Computed values

compound; space group; functional; result
monoclinic CdRbPO₄; P2₁/m, no. 11; r2SCAN shifted to the HSE06 gap; "refractive index at 589 nm (at 28° from c) 1.64; refractive index at 589 nm (along b) 1.65; refractive index at 589 nm (at 10° from a) 1.68"
tetragonal NdCsF₄; P4/mmm, no. 123; r2SCAN shifted to the HSE06 gap; "refractive index at 589 nm (across c) 1.54; refractive index at 589 nm (along c) 1.52"